With a learned potential, harmonic, at constant volume, without any electrons' part, on a structure that the potential relaxed and DFT didn't, we obtain for Ru7IrB16 (space group Imm2) a harmonic heat capacity at 298 K by a learned potential of 389 J/(mol K).
Calculations on trigonal CuAsTeO6 (space group P-31c, no. 163) with r²SCAN yield an energy above hull of 108 meV/atom, a cohesive energy of 3.86 eV/atom, a states at Fermi level of 0.20 per eV per atom, an unenhanced Sommerfeld coefficient of 4.23 mJ/(mol K²), a density of 5.92 g/cm³ and a formation energy with spin-orbit coupling of -0.951 eV/atom.